Computed values

Task: estimate the BEEF-vdW result for tetragonal Zr5Cu2Al (No. 139) (remark: doubtful: it includes the strain energy of another functional's geometry).
Answer: formation energy -0.21 eV per atom